Q: What does r2SCAN, quasi-harmonic to first order, at constant pressure, with the electrons' part, if any give for zincblende SiC?
A: The heat capacity at constant pressure at room temperature (r2SCAN) is 26.8 J/(mol K).
As measured, it has a heat capacity of 26.8 J/(mol K) (β (3C), single crystal).

Q: What does DFT-r2SCAN give for Ca3SbBO3 in P63/mmc, #194?
A: The phonon entropy at 50 K is 13.6 J/(mol K), the phonon entropy at 100 K is 54.4 J/(mol K), the phonon entropy at 200 K is 131.2 J/(mol K), the phonon entropy at 298 K is 188.8 J/(mol K), the phonon entropy at 600 K is 306.4 J/(mol K) and the phonon entropy at 1000 K is 401.6 J/(mol K).

Q: What does DFT-r2SCAN give for BaPdPtAu3 in P-6m2, #187?
A: The ΔE_hull is 27 meV per atom, the cohesive energy is 4.20 eV atom⁻¹, the DOS(E_F) is 0.27 per eV per atom, the unenhanced Sommerfeld coefficient γ is 3.78 mJ/(mol K²), the crystal density is 13.63 g/cm^3 and the ΔE_f with SOC is -0.519 eV atom⁻¹.

Q: What does DFT-r2SCAN give for Ni2RhZnC in P4/mmm?
A: The ΔE_hull is 100 meV per atom, the cohesive energy is 4.84 eV atom⁻¹, the DOS(E_F) is 0.71 per eV per atom, the unenhanced Sommerfeld coefficient γ is 8.40 mJ/(mol K²) and the crystal density is 8.81 g/cm^3.

Task: estimate the DFT-r2SCAN result for Ni8PtGe2 in Immm, #71.
Answer: ΔE_hull 80 meV per atom, cohesive energy 4.73 eV atom⁻¹, DOS(E_F) 0.85 per eV per atom, unenhanced Sommerfeld coefficient γ 22.0 mJ/(mol K²), crystal density 10.34 g/cm^3 and ΔE_f with SOC -0.129 eV atom⁻¹

Q: What does DFT-r2SCAN give for Mg5In2Sn4 in P2/m, #10?
A: The ΔE_hull is 169 meV per atom, the cohesive energy is 2.41 eV atom⁻¹, the DOS(E_F) is 0.41 per eV per atom, the unenhanced Sommerfeld coefficient γ is 10.6 mJ/(mol K²), the crystal density is 4.98 g/cm^3 and the ΔE_f with SOC is -0.008 eV atom⁻¹.

Task: estimate the DFT-r2SCAN result for Ca4Pd2N in I4/mmm, #139.
Answer: ΔE_hull 108 meV per atom, cohesive energy 3.71 eV atom⁻¹, DOS(E_F) 0.48 per eV per atom, unenhanced Sommerfeld coefficient γ 7.84 mJ/(mol K²) and crystal density 3.94 g/cm^3

Task: estimate the DFT-r2SCAN result for MgAu4Zn2In in R-3m, #166.
Answer: ΔE_hull 58 meV per atom, cohesive energy 2.88 eV atom⁻¹, DOS(E_F) 0.26 per eV per atom, unenhanced Sommerfeld coefficient γ 4.88 mJ/(mol K²), crystal density 12.77 g/cm^3 and ΔE_f with SOC -0.290 eV atom⁻¹